formula, space group, case, functional, result
Zr3TiGa2, Cmmm, -, r2SCAN, mean Bader basin volume (Zr) 17.9 Å³; mean Bader basin volume (Ti) 14.8 Å³; mean Bader basin volume (Ga) 23.5 Å³
Ba2Ni4Ga3Ge, P-4m2, -, r2SCAN, interband ε2 (0.5 eV) 48; interband ε2 (0.75 eV) 43; interband ε2 (1 eV) 31; interband ε2 (1.25 eV) 22; interband ε2 (1.5 eV) 20; interband ε2 (2 eV) 11
Sr2TbCu2GaO7, Ima2, at 300 K, r2SCAN, frequency below which heat is carried in 100 nm grains (50%) 76 cm-1; frequency below which heat is carried in 100 nm grains (90%) 389 cm-1
LiSrNpO5, C2/c, -, r2SCAN, energy above hull 44 meV/atom; cohesive energy 5.57 eV/atom; density 5.70 g/cm³; formation energy with spin-orbit coupling -2.876 eV/atom